First-principles data

[MACE-MPA-0 (machine-learned potential)] CaAgCu [P4/nmm]: volume = 22 Å³ per atom
[MACE-MPA-0 (machine-learned potential)] Ti7C2N5 [C2/m]: volume = 10 Å³ per atom
[r2SCAN] SrFe6Ge6 [P6/mmm]: volume = 15 Å³ per atom
[PBEsol] ScGaGeTe [P2/m], SL with (m, n) = (1, 1): volume = 23 Å³ per atom